First-principles data

Task: estimate the DD-RSH-CAM result for N on Cd's site in CdCN2 in R-3m.
Answer: (+/-) transition level above the valence band 0.79 eV and (+/-) transition level below the conduction band 3.78 eV

Q: What does r2SCAN+rVV10 with HSE06 band edges give for a Ni dopant on a Rh site in RhSF in P3m1, trigonal (remark: further charges may be stable)?
A: The (+/0) donor level above the valence band is 0.77 eV, the donor ionization energy (+/0) is 1.28 eV, the acceptor ionization energy (0/-) is 1.24 eV and the (0/-) acceptor level below the conduction band is 0.81 eV.

Q: What does r2SCAN with HSE06 band edges give for interstitial H in B-Nb2O5 in C2/c (remark: further charges may be stable)?
A: The (+/0) donor level above the valence band is 3.62 eV and the donor ionization energy (+/0) is 0.45 eV.

Q: What does r2SCAN+rVV10 with HSE06 band edges give for a Li dopant on a Mg site in MgHgSn$_2$P$_4$ in I$\bar{4}$, tetragonal?
A: The acceptor ionization energy (0/-) is 0.03 eV and the (0/-) acceptor level below the conduction band is 1.32 eV.

Task: estimate the HSE06 result for a missing O atom in Ti$_3$Sn$_7$O$_{20}$ in Cmmm, orthorhombic (Wyck. 8o, x/a = 0.2, y/b = 0, z/c = 0.3) (remark: further charges may be stable).
Answer: (2+/0) transition level above the valence band 2.42 eV and (2+/0) transition level below the conduction band 1.28 eV

Task: estimate the r2SCAN+rVV10 with HSE06 band edges result for the Nb self-interstitial in Au$_3$NbTe$_4$ in P$\bar{4}$3m, cubic.
Answer: (2+/+) double donor level above the valence band 0.18 eV, (2+/+) double donor level below the conduction band 1.39 eV, (+/0) donor level above the valence band 0.94 eV, donor ionization energy (+/0) 0.64 eV, acceptor ionization energy (0/-) 1.11 eV and (0/-) acceptor level below the conduction band 0.46 eV

Task: estimate the r2SCAN with HSE06 band edges result for a K dopant on a Ba site in Ba$_2$Si in Pnma, orthorhombic (crystallographic site 4c, frac. coords. [0.02, 0.25, 0.17]).
Answer: acceptor ionization energy (0/-) 0.01 eV and (0/-) acceptor level below the conduction band 0.30 eV

Task: estimate the r2SCAN with HSE06 band edges result for Eu on Zn's site in ZnGa2S4 in P-42m.
Answer: (+/0) donor level above the valence band 1.06 eV and donor ionization energy (+/0) 2.12 eV

Q: What does r²SCAN give for the P-Ti pair (P$_{Si}$–Ti$_{Si}$) in β-Si$_3$N$_4$ in P6$_3$/m, hexagonal (remark: some electrons of P_Si–Ti_Si(-4) may be the host's own; P_Si–Ti_Si(-4) may not be converged; some electrons of P_Si–Ti_Si(-5) may be the host's own; P_Si–Ti_Si(-5) may not be converged)?
A: The (4-/5-) transition level above the valence band is 4.80 eV.

Q: What does r2SCAN+rVV10 with HSE06 band edges give for a vanadium dopant on a Zr site in Zr$_3$Sn$_2$Se$_8$ in C2/m, monoclinic (4h position, fractional coordinates 0, 0.26, 0.5) (remark: further charges may be stable)?
A: The acceptor ionization energy (0/-) is 0.08 eV, the (0/-) acceptor level below the conduction band is 0.82 eV, the (-/2-) double acceptor level above the valence band is 0.50 eV and the (-/2-) double acceptor level below the conduction band is 0.40 eV.

Task: estimate the HSE06 result for a Si dopant on a N site in Li$_8$N$_2$Te in I4$_1$md, tetragonal (remark: further charges may be stable).
Answer: (3+/0) transition level above the valence band 1.11 eV, (3+/0) transition level below the conduction band 2.28 eV, acceptor ionization energy (0/-) 1.86 eV and (0/-) acceptor level below the conduction band 1.53 eV

Q: What does r2SCAN with HSE06 band edges give for Mo on V's site in BaV2TeO8 in P21/c (site 4e at 0.49 0.16 0.41)?
A: The acceptor ionization energy (0/-) is 3.14 eV and the (0/-) acceptor level below the conduction band is 0.74 eV.

Q: What does r2SCAN with HSE06 band edges give for Ti vacancy in PdTiO4 in I41md?
A: The (+/0) donor level above the valence band is 1.08 eV, the donor ionization energy (+/0) is 1.08 eV, the acceptor ionization energy (0/-) is 1.13 eV, the (0/-) acceptor level below the conduction band is 1.03 eV, the (3-/4-) transition level above the valence band is 1.55 eV and the (3-/4-) transition level below the conduction band is 0.61 eV.

Task: estimate the r²SCAN result for a S dopant on an O site in O$_{66.67}$Zr$_{33.33}$ glass (mean value for the sites sampled) (remark: the same calculation in HSE06 failed its lab check; a learned potential made the glass).
Answer: (2+/+) double donor level above the valence band 2.34 eV, (+/0) donor level above the valence band 1.19 eV, acceptor ionization energy (0/-) 3.78 eV and (2+/0) transition level above the valence band 1.76 eV

Q: What does HSE06 give for a Cl dopant on a S site in BiRhS in P2$_1$3, cubic (remark: further charges may be stable)?
A: The (+/0) donor level above the valence band is 0.94 eV and the donor ionization energy (+/0) is 0.00 eV.

Task: estimate the HSE06 result for the Ca-Hf pair (Ca$_{Al}$–Hf$_{Al}$) in AlN.
Answer: (2+/+) double donor level above the valence band 0.16 eV, (2+/+) double donor level below the conduction band 5.44 eV, (+/0) donor level above the valence band 0.63 eV, donor ionization energy (+/0) 4.97 eV, acceptor ionization energy (0/-) 5.34 eV and (0/-) acceptor level below the conduction band 0.26 eV